NpFrS2 [P63/mmc, no. 194] / r2SCAN+rVV10 / energy above the ground-state hull 0.0 meV atom⁻¹ / mass per unit volume 6.99 g cm⁻³
CuRbS4 [P212121, no. 19] / DFT-r2SCAN / energy above the ground-state hull 0.0 meV atom⁻¹ / atomization energy per atom 3.26 eV per atom / mass per unit volume 3.12 g cm⁻³
SnFeZnO4 [P4122, no. 91] / r2SCAN+U / energy above the ground-state hull 19 meV atom⁻¹ / mass per unit volume 6.07 g cm⁻³ / SOC-corrected formation energy -1.722 eV per atom
Ba3CeU2O9 [P3m1] / r2SCAN+U / energy above the ground-state hull 60 meV atom⁻¹ / mass per unit volume 7.22 g cm⁻³